Calculated properties

With r²SCAN, we obtain for Sc6GeSb2Se3 in #12 a unit-cell volume of 535.0 Å³ and a number of formula units Z of 2.

With SevenNet-0 (machine-learned potential), we obtain for SnN in #189 a volume of the conventional unit cell of 88.04 Å³ and a number of formula units Z of 3.

With r²SCAN, we obtain for In5N2AsSb2 in #8 a cell volume V of 490.8 Å³, a number of formula units Z of 2 and a volume per atom of 24.54 Å³.

Calculations on ScCr2W3 in Cm with PET-OMat-S (machine-learned potential) yield a cell volume of 182.6 Å³ and a number of atoms in the cell of 12.

With GGA-PBEsol, we obtain for Ge2SiC in P-4m2 a unit cell volume (Z = 1) of 65.07 Å³.

Calculations on MnOsSi4 in #123 with GGA-PBEsol yield a volume of the conventional unit cell (Z = 1) of 81.88 Å³.

Calculations on Pb3CGe2 in #8 with r²SCAN yield a cell volume V of 653.6 Å³ and a number of formula units Z of 4.

With rev-vdW-DF2, we obtain for LaSI in #166 a unit cell volume (hexagonal axes, Z = 6) of 627.4 Å³.